| formula | space group | method | remark | B/G ratio | compressional wave velocity [km s⁻¹] | transverse wave speed cT [km s⁻¹] | mean sound speed [km s⁻¹] | Debye temperature [K] | minimum lattice thermal conductivity κ_min [W/(m·K)] |
|---|---|---|---|---|---|---|---|---|---|
| ZnBr2 | I41/acd, No. 142 | r²SCAN+rVV10 | - | 1.61 | 2.41 | 1.40 | 1.56 | 152 | 0.31 |
| MgRh4Zn2In | P4/mmm, No. 123 | r2SCAN | metallic, and in good metals electrons carry most of the heat | 2.20 | 5.27 | 2.80 | 3.13 | 383 | 1.0 |
| SrLaPdPt | Amm2, No. 38 | r2SCAN | metallic, and in good metals electrons carry most of the heat | 2.47 | 3.24 | 1.66 | 1.86 | 187 | 0.42 |
| Y6SiP2S3 | C2/m | r2SCAN | metallic, and in good metals electrons carry most of the heat | 1.46 | 6.15 | 3.68 | 4.07 | 429 | 0.94 |
| TiPd9In2 | P4/mmm, No. 123 | r2SCAN | metallic, and in good metals electrons carry most of the heat | 3.06 | 4.71 | 2.25 | 2.53 | 301 | 0.82 |
| Ca2ZrVO6 | P21/c, No. 14 | r²SCAN+U | - | 1.87 | 8.23 | 4.60 | 5.12 | 668 | 1.9 |
| Ba3TiMo2O9 | C2, No. 5 | r²SCAN+U | - | 1.70 | 6.77 | 3.89 | 4.32 | 542 | 1.4 |
| InAlWO6 | P-31c, No. 163 | r2SCAN | - | 2.10 | 6.57 | 3.54 | 3.96 | 530 | 1.5 |
| LaPt4Al6 | P-6m2, No. 187 | r2SCAN | metallic, and in good metals electrons carry most of the heat | 2.53 | 4.90 | 2.49 | 2.79 | 323 | 0.83 |
| Ba3Y2MoO9 | P-3m1, No. 164 | r2SCAN | - | 1.82 | 6.17 | 3.47 | 3.86 | 461 | 1.2 |
| Sc2Pt4AlSi3 | P-4m2, No. 115 | r2SCAN | metallic, and in good metals electrons carry most of the heat | 3.61 | 4.87 | 2.19 | 2.47 | 290 | 0.80 |
| CsFeO2 | Fd-3m | r²SCAN+U | - | 3.72 | 4.87 | 2.17 | 2.44 | 270 | 0.71 |
| GaF2 | C2/c, No. 15 | r2SCAN | - | 1.48 | 4.11 | 2.45 | 2.72 | 341 | 0.89 |
| Nb3NiAl3Ge2 | P-62m, No. 189 | r2SCAN | metallic, and in good metals electrons carry most of the heat | 2.22 | 6.28 | 3.33 | 3.72 | 448 | 1.2 |
| TaNi5 | Cmmm, No. 65 | r2SCAN | metallic, and in good metals electrons carry most of the heat | 2.38 | 5.65 | 2.93 | 3.28 | 433 | 1.3 |
| CoPtO4 | Fdd2, No. 43 | r²SCAN+U | metallic, and in good metals electrons carry most of the heat | 1.78 | 6.23 | 3.53 | 3.93 | 546 | 1.6 |
| Ni5PtZn2 | Cmmm, No. 65 | r2SCAN | metallic, and in good metals electrons carry most of the heat | 2.65 | 5.20 | 2.60 | 2.92 | 382 | 1.1 |
| NbTe2 | P63/mmc | r²SCAN+rVV10 | metallic, and in good metals electrons carry most of the heat | 1.33 | 2.93 | 1.79 | 1.98 | 196 | 0.40 |
| Sc3Al2B2 | Cmmm, No. 65 | r2SCAN | metallic, and in good metals electrons carry most of the heat | 1.17 | 8.41 | 5.31 | 5.85 | 704 | 1.7 |
| CaBi2ScO6 | R3, No. 146 | r2SCAN | - | 2.70 | 4.95 | 2.46 | 2.77 | 338 | 0.93 |
| Ba2O(SO4) | C2/m, No. 12 | r2SCAN | - | 2.54 | 3.46 | 1.76 | 1.97 | 225 | 0.57 |
| CuAsOSe | P21, No. 4 | r2SCAN | - | 1.54 | 2.97 | 1.75 | 1.94 | 218 | 0.51 |
| RhPSe | Pmn21, No. 31 | r2SCAN | - | 1.75 | 6.26 | 3.57 | 3.96 | 459 | 1.1 |
| ZnInGaO4 | Cmcm, No. 63 | r2SCAN | - | 2.77 | 6.34 | 3.13 | 3.51 | 458 | 1.3 |